Computed values

## amorphous SiO2/HfO2 with a mixed-oxide dipole layer (50% Dy, 50% Gd)
DFT-r2SCAN results
remark: a learned potential made the glass
threshold shift: -0.397 V
added thickness: 2.57 Å
energy per cation from its crystalline oxide: -0.126 eV

## LaO_x-inserted amorphous SiO2/HfO2
DFT-r2SCAN results
remark: a learned potential made the glass
threshold shift: -0.573 V
added thickness: 2.96 Å
energy per cation from its crystalline oxide: -0.531 eV

## amorphous SiO2/largely crystalline HfO2 with an oxide layer of 50% La and 50% Zr, at 3.6×10¹⁴ cations/cm²
DFT-r2SCAN results
remark: a learned potential made the glass; this method failed its lab check
threshold shift: -0.257 V
added thickness: 1.384 Å
energy per cation from its crystalline oxide: -0.177 eV

## amorphous SiO2/largely crystalline HfO2 with an oxide layer of 50% Ra and 50% Yb
DFT-r2SCAN results
remark: a learned potential made the glass
threshold shift: -0.791 V
added thickness: 3.121 Å
energy per cation from its crystalline oxide: -0.601 eV